Calculated properties

Q: What does r2SCAN+D3(BJ) give for monoclinic InSiTe2S in C2 (at 1 GPa)?
A: The longest Te bond length in the first coordination shell is 2.506 Å and the dilatation ΔV/V is -3.672 %.